Calculated properties

crystal & space group & method & remark & result \\
\hline
WMo2Co2 & #107 & HSE06 hybrid DFT & another spin order may be lower & total magnetization 2.56 μB per formula unit \\
Cs2AuAs & #63 & DFT (PBE) & - & total magnetization 0.00 μB per formula unit \\
CsGaSnTe4 & #23 & r2SCAN meta-GGA & - & total spin moment 0.00 μB/formula unit \\
Sc5S7 & #12 & r2SCAN meta-GGA & - & magnetic moment 0.00 μB per formula unit \\
Ni2Rh7Ir2 & #2 & r2SCAN meta-GGA & - & total spin moment 2.59 μB/formula unit \\
TcPt4 & #87 & r2SCAN meta-GGA & - & magnetic moment 0.00 μB/formula unit \\
Bi2RuFeO6 & #146 & DFT (PBE) & another spin order may be lower & total magnetization 3.73 μB per formula unit \\
SrCu2S2 & #141 & r2SCAN meta-GGA & - & magnetic moment 0.00 μB per formula unit \\